Compound	Space group	Method	rms vibrational amplitude of Ag in the a direction at 298 K [Å]	rms displacement of Ag along the b axis at 298 K [Å]	Ag c-axis RMS displacement at 298 K [Å]	rms vibrational amplitude of Al in the a direction at 298 K [Å]	rms displacement of Al along the b axis at 298 K [Å]	Al c-axis RMS displacement at 298 K [Å]
AlAgGe2O6	C2/c, No. 15	r2SCAN meta-GGA	0.194	0.153	0.122	0.085	0.093	0.099